{"formula": "orthorhombic magnesium germanium nitride", "xc": "MACE-MPA-0+D3(BJ) (machine-learned potential)", "unit-cell volume [Å³]": 190.9, "number of atoms in the cell": 16}